{"formula": "BiHgS2Cl", "sg": "C2/m", "xc": "hybrid DFT (HSE06)", "calculated band gap Eg [eV]": 2.51}
{"formula": "monoclinic NaBeAlO3", "sg": "Cc, monoclinic", "xc": "DFT (r2SCAN)", "K0 [GPa]": 142}